DFT results

We ran r2SCAN meta-GGA on AgAl3AsPS2 [Pmc2_1] and found that its E_form is -0.8 eV/atom.